Calculated properties

When orthorhombic CaYGaSi (Amm2) is calculated with r2SCAN, the cell volume V (Z = 2) is 189.3 Å³ and the volume per atom is 23.67 Å³.
When tetragonal Pt₅NiAu₄ (P4/mmm) is calculated with BEEF-vdW, the cell volume V (10 atoms) is 164.7 Å³.
When ε-ZrH₂ (I4/mmm) is calculated with PBE, the cell volume V is 55.16 Å³, the number of atoms in the cell is 6 and the volume per atom is 9.193 Å³.
When MgCr2O7 (P21) is calculated with r2SCAN, the cell volume V is 286.6 Å³ and the number of formula units Z is 2.
We ran r2SCAN+rVV10 on trigonal ordered Cs₁.₅Rb₀.₅NaAs (P3m1) and found that its cell volume V is 304.6 Å³ and its number of atoms in the cell is 8.
When tetragonal K₂NaTaO₈ (I4̄2m) is calculated with AM05, the cell volume V is 340.9 Å³ and the number of formula units Z is 2.
We ran r2SCAN+D4 on cubic Na (Im3̄m) and found that its cell volume V is 75.16 Å³ and its number of atoms in the cell is 2.
We ran SCAN+rVV10 on trigonal TiNb₂WN₄ (P3m1) and found that its cell volume V is 82.52 Å³ and its number of atoms in the cell is 8.
We ran PBE+U on rhombohedral Na₄CrNi₃O₈ (R3̄m) and found that its cell volume V (hexagonal axes) is 496.8 Å³, its number of formula units Z is 3 and its volume per atom is 10.35 Å³.
When rhombohedral CsGeCl₃ (R3m) is calculated with r2SCAN+rVV10, the cell volume V (hexagonal axes) is 461.6 Å³ and the number of formula units Z is 3.
We ran LDA on trigonal ordered Ga₀.₆₂₅Al₀.₃₇₅P₀.₃₇₅As₀.₆₂₅ (P3m1) and found that its cell volume V (16 atoms) is 341.1 Å³.
We ran r2SCAN on pyrite-type MgO₂ and found that its cell volume V (12 atoms) is 113.0 Å³.
We ran rVV10 on RbC8 (Fddd) and found that its cell volume V (72 atoms) is 977.8 Å³ and its volume per atom is 13.58 Å³.
When orthorhombic FeCoPtNi (Pmm2) is calculated with PET-OMat-S (machine-learned potential), the cell volume V is 49.60 Å³ and the number of atoms in the cell is 4.
We ran r2SCAN on Zr4C3N (Pm-3m) and found that its cell volume V is 102.5 Å³ and its number of atoms in the cell is 8.
When orthorhombic BaGa₆ (Cmcm) is calculated with PET-OMAD-S (machine-learned potential), the cell volume V (Z = 4) is 598.9 Å³ and the volume per atom is 21.39 Å³.
When monoclinic CuMg₄V₂O₁₀ (C2/m) is calculated with HSE06, the cell volume V is 715.4 Å³ and the number of atoms in the cell is 68.
We ran r2SCAN on Pd4S (P-421c) and found that its cell volume V (10 atoms) is 149.4 Å³.
When Mg4Pd3 (R-3) is calculated with r2SCAN, the cell volume V (hexagonal axes) is 686.7 Å³, the number of atoms in the cell is 42 and the volume per atom is 16.35 Å³.
We ran r2SCAN on tetragonal SrCu₄Si₃ (P4/mmm) and found that its cell volume V (8 atoms) is 127.0 Å³.
We ran r2SCAN on cubic Zr₁₂ZnAl₃ (Im3̄m) and found that its cell volume V (Z = 2) is 666.2 Å³.
When orthorhombic Tc₃O₈ (Cmmm) is calculated with r2SCAN, the cell volume V (Z = 2) is 281.6 Å³.
When orthorhombic ZnBeS₂ (Pca2₁) is calculated with HSE06, the cell volume V (Z = 8) is 540.2 Å³ and the volume per atom is 16.88 Å³.
When rhombohedral Pb₃Sn₂S₅ (R3̄m) is calculated with HSE06, the cell volume V (hexagonal axes) is 772.9 Å³ and the number of atoms in the cell is 30.
We ran r2SCAN+rVV10 on Li2HgSiO4 (Pmn21) and found that its cell volume V (16 atoms) is 176.2 Å³.
We ran MACE-MPA-0 (machine-learned potential) on rhombohedral YAlO₃ (R3m) and found that its cell volume V (hexagonal axes, Z = 3) is 154.4 Å³.
We ran PBE on monoclinic Na₂CrFeF₆ (C2/m) and found that its cell volume V (20 atoms) is 249.5 Å³.
We ran PET-OMat-S (machine-learned potential) on orthorhombic HfTiPt₂W₂ (Imm2) and found that its cell volume V is 208.6 Å³ and its number of formula units Z is 2.
We ran SevenNet-0 (machine-learned potential) on monoclinic IrCoGeSi (P2₁) and found that its cell volume V is 110.4 Å³ and its number of atoms in the cell is 8.
When Sn5Ge10C (P3m1) is calculated with SG4, the cell volume V (16 atoms) is 395.7 Å³.
We ran r2SCAN on La4Ni3Ge (Pmm2) and found that its cell volume V (8 atoms) is 189.0 Å³ and its volume per atom is 23.63 Å³.
When tetragonal Mg₃Sc₄Cu (P4/mmm) is calculated with PBEsol, the cell volume V (Z = 1) is 169.5 Å³.